Computed values

Within r²SCAN, CaCuTeF (P4/nmm) is found to have a bulk modulus of 63 GPa.
Within r²SCAN, Y6C2PTe3 (C2/m, #12) is found to have a bulk modulus of 85 GPa.
Ca2Pt2Al (Fdd2, #43) was studied in r²SCAN, where its bulk modulus equals 78 GPa.
VOCl (Pmmn, #59) was studied in r2SCAN+U+rVV10, where its bulk modulus equals 44 GPa.
Within MACE-MPA-0+D3(BJ) (machine-learned potential), AlGaS2Se (Cmc21) is found to have a bulk modulus of 41 GPa.
Within GGA-PBEsol, Hf2TiGeO8 (Cmmm, #65) is found to have a bulk modulus of 229 GPa.
La2Rh3ZnSi4 (P-4m2) was studied in r²SCAN, where its bulk modulus equals 135 GPa.
Within r²SCAN, NiMn4N5 (I4/m, #87) is found to have a bulk modulus of 233 GPa.
MnRu2Li (Fm-3m) was studied in GGA-PBEsol (remark: not the ground state), where its bulk modulus equals 210 GPa.
Ba8N2S (C2/m, #12) was studied in r2SCAN+rVV10, where its bulk modulus equals 9 GPa.
Within GGA-PBEsol, Dy5Mg2 (I4/mmm) is found to have a bulk modulus of 42 GPa.
Within r²SCAN, ThRu3C (Pm-3m) is found to have a bulk modulus of 236 GPa.
BaAuSn (Pmmm, #47) was studied in GGA-PBEsol, where its bulk modulus equals 45 GPa.
Gd2Si2O7 (P2_1/c, #14) was studied in r²SCAN, where its bulk modulus equals 113 GPa.
Within r²SCAN, Ag2CuF4 (C2/m, #12) is found to have a bulk modulus of 69 GPa.
Within r²SCAN, L10 PdAg (P4/mmm) is found to have a bulk modulus of 140 GPa.
Within GGA-PBEsol, Mo2As3P (Cm, #8) is found to have a bulk modulus of 166 GPa.
EuMg5 (P6/mmm) was studied in r²SCAN, where its bulk modulus equals 32 GPa.
Within r2SCAN+rVV10, SrPd2Ge2 (I4/mmm) is found to have a bulk modulus of 90 GPa.
Within r²SCAN, Ca2Cu2Si3 (Cmcm, #63) is found to have a bulk modulus of 83 GPa.
Within MACE-MPA-0 (machine-learned potential), Ag2CoAl3 (P3m1, #156) is found to have a bulk modulus of 95 GPa.
Ca3Ta2O8 (C2/c, #15) was studied in r²SCAN, where its bulk modulus equals 110 GPa.
Cd2Hg3STe4 (Cm, #8) was studied in GGA-PBEsol, where its bulk modulus equals 44 GPa.
Within r²SCAN, La5Sn3S (P6_3/mcm, #193) is found to have a bulk modulus of 57 GPa.
SrNb4O6 (P4/mmm, #123) was studied in r²SCAN, where its bulk modulus equals 207 GPa.
Within r²SCAN, MnAl30GeO48 (P1, #1) is found to have a bulk modulus of 252 GPa.
Within r²SCAN, SrHf(PO4)2 (P-3, #147) is found to have a bulk modulus of 37 GPa.
Mg2HfV2O6 (Pnma) was studied in r2SCAN+U, where its bulk modulus equals 156 GPa.
Within r²SCAN, LaRhGeO (P4/nmm, #129) is found to have a bulk modulus of 94 GPa.
TiNb5C6 (C2/m, #12) was studied in r²SCAN, where its bulk modulus equals 304 GPa.
Sr3Au2SnPb3 (Cm, #8) was studied in GGA-PBEsol, where its bulk modulus equals 42 GPa.
CuSb2Xe4F20 (I-4, #82) was studied in r2SCAN+rVV10, where its bulk modulus equals 17 GPa.